Computed values

## CsRb3Gd4Te8 (R-3m)
MACE-MPA-0 (machine-learned potential) results
elastic constant C44: 14.64 GPa
isotropic Poisson ratio (VRH): 0.259
polycrystalline P-wave velocity: 2.851 km s⁻¹
shear sound speed (polycrystalline): 1.626 km s⁻¹
θD^el: 157.7 K

## magnesium metasilicate (R32)
rigid-ion Morse (force field) results
elastic constant C44: 46.14 GPa
isotropic Poisson ratio (VRH): 0.343
polycrystalline P-wave velocity: 9.273 km s⁻¹
shear sound speed (polycrystalline): 4.532 km s⁻¹
θD^el: 725.8 K
observed: MgSiO3 (enstatite, Pbca): Debye temperature 734 K (298 K, from elastic constants); MgSiO3 (orthorhombic): Poisson's ratio 0.216 (single crystal, 298 K, Hill average from single-crystal elastic constants, Brillouin scattering); MgSiO3 (perovskite, Pnma): longitudinal speed of sound 10.94 km/s (298 K), transverse speed of sound 6.69 km/s (298 K, isotropic average)

## TaRuRh2 (P4/mmm)
MACE-MPA-0 (machine-learned potential) results
elastic constant C44: 178.0 GPa
isotropic Poisson ratio (VRH): 0.280
polycrystalline P-wave velocity: 5.932 km s⁻¹
shear sound speed (polycrystalline): 3.280 km s⁻¹
θD^el: 442.7 K

## CdGa4Bi4S (R3m)
MACE-MPA-0 (machine-learned potential) results
elastic constant C44: 13.91 GPa
isotropic Poisson ratio (VRH): 0.334
polycrystalline P-wave velocity: 3.124 km s⁻¹
shear sound speed (polycrystalline): 1.560 km s⁻¹
θD^el: 165.4 K

## Zr2Cr3Ir (R-3m)
SevenNet-l3i5 (machine-learned potential) results
elastic constant C44: 42.38 GPa
isotropic Poisson ratio (VRH): 0.386
polycrystalline P-wave velocity: 5.092 km s⁻¹
shear sound speed (polycrystalline): 2.196 km s⁻¹
θD^el: 295.2 K

## Nb3Mo4Cu (I4/mmm)
MACE-MPA-0 (machine-learned potential) results
elastic constant C44: 38.93 GPa
isotropic Poisson ratio (VRH): 0.390
polycrystalline P-wave velocity: 5.551 km s⁻¹
shear sound speed (polycrystalline): 2.362 km s⁻¹
θD^el: 312.8 K

## RuTi2O6 (P312)
SevenNet-l3i5 (machine-learned potential) results
elastic constant C44: 81.78 GPa
isotropic Poisson ratio (VRH): 0.355
polycrystalline P-wave velocity: 7.704 km s⁻¹
shear sound speed (polycrystalline): 3.650 km s⁻¹
θD^el: 558.0 K

## PbSc2SnO6 (R3)
MACE-MPA-0+D3(BJ) (machine-learned potential) results
elastic constant C44: 53.76 GPa
isotropic Poisson ratio (VRH): 0.327
polycrystalline P-wave velocity: 5.880 km s⁻¹
shear sound speed (polycrystalline): 2.984 km s⁻¹
θD^el: 421.3 K

## NaBaAgVSe4 (I-4)
SevenNet-0 (machine-learned potential) results
elastic constant C44: 7.68 GPa
isotropic Poisson ratio (VRH): 0.381
polycrystalline P-wave velocity: 2.958 km s⁻¹
shear sound speed (polycrystalline): 1.296 km s⁻¹
θD^el: 142.4 K

## ordered WS1.5Te0.5 (R3m)
r2SCAN+D3(BJ) results
elastic constant C44: 15.02 GPa
isotropic Poisson ratio (VRH): 0.222

## Ba2CaAu (P4/mmm)
PET-MAD-S 1.6 (machine-learned potential) results
elastic constant C44: 12.06 GPa
isotropic Poisson ratio (VRH): 0.243
polycrystalline P-wave velocity: 2.688 km s⁻¹
shear sound speed (polycrystalline): 1.566 km s⁻¹
θD^el: 148.6 K

## FrZnAs (P-6m2)
GGA-PBEsol results
elastic constant C44: 13.03 GPa
isotropic Poisson ratio (VRH): 0.241
polycrystalline P-wave velocity: 3.042 km s⁻¹
shear sound speed (polycrystalline): 1.777 km s⁻¹
θD^el: 187.6 K